Computed values

* NiAgIn₄ in P4/mmm, #123: GGA-PBEsol elastic stiffness constant C33 99.37 GPa, elastic stiffness constant C44 28.95 GPa, Hill-averaged Poisson ratio 0.335, longitudinal sound speed in the polycrystalline material 3.710 km/s, polycrystalline transverse sound velocity 1.847 km/s, elastic Debye temperature θD 223.2 K